Computed values

[r2SCAN+SOC] Co2IrGa in F-43m: orbital magnetic moment of iridium with spins along the a axis = 0.023 μB, orbital magnetic moment of gallium with spins along the a axis = 0.003 μB
[r2SCAN+SOC] MnCo3Si4 in R3: orbital contribution to the Mn magnetic moment with spins oriented along the c axis = -0.008 μB, orbital magnetic moment of manganese with spins along the a axis = -0.002 μB
[r2SCAN+SOC] Al2TiCl8 in C2/c: orbital magnetic moment of titanium with spins along the b axis = -0.026 μB
[r2SCAN+SOC] V2CrNi in P4/mmm: orbital contribution to the V magnetic moment with spins oriented along the c axis = -0.009 μB, orbital contribution to the Ni magnetic moment with spins oriented along the c axis = 0.022 μB, orbital magnetic moment of vanadium with spins along the a axis = -0.009 μB, orbital magnetic moment of nickel with spins along the a axis = 0.023 μB